First-principles data

According to r²SCAN, ScRh6GeP3 [P-6] has a L* value of 77, a CIE a* of -1, a CIELAB b* of 3 and a C* value in CIELAB color space of 3. According to r²SCAN, NiZnBi [P21/m] has a L* value of 81, a CIE a* of 2, a CIELAB b* of 7 and a C* value in CIELAB color space of 7. At the r²SCAN level, Nb4InC3 [P63/mmc] shows a L* value of 81, a CIE a* of -1, a CIELAB b* of 2 and a C* value in CIELAB color space of 2. According to r²SCAN, Zr9Mo4Ru [P63/mmc] has a L* value of 82, a CIE a* of 1, a CIELAB b* of 2 and a C* value in CIELAB color space of 2. According to r²SCAN, Ta4Zn3 [P6/mmm] has a L* value of 80, a CIE a* of -2, a CIELAB b* of 0.00 and a C* value in CIELAB color space of 2. At the r²SCAN level, Zr3RuO [Cmcm] shows a L* value of 77, a CIE a* of 0.00, a CIELAB b* of 2 and a C* value in CIELAB color space of 2. According to r²SCAN, Mg4In2Ga5 [P2/m] has a L* value of 95, a CIE a* of -1, a CIELAB b* of 4 and a C* value in CIELAB color space of 4. At the r²SCAN level, RhPtZn [Cm] shows a L* value of 85, a CIE a* of 0.00, a CIELAB b* of 5 and a C* value in CIELAB color space of 5. According to r²SCAN, Ti3MnIr2 [P4/mmm] has a L* value of 80, a CIE a* of -1, a CIELAB b* of 2 and a C* value in CIELAB color space of 2. At the r²SCAN level, Ni6Sb2P [P-62m] shows a L* value of 81, a CIE a* of -2, a CIELAB b* of 6 and a C* value in CIELAB color space of 7. At the r²SCAN level, ScPt2Si [Cmcm] shows a L* value of 76, a CIE a* of 0.00, a CIELAB b* of -3 and a C* value in CIELAB color space of 3. According to r²SCAN, Sr2Pd2In [Immm] has a L* value of 78, a CIE a* of -1, a CIELAB b* of 10 and a C* value in CIELAB color space of 10.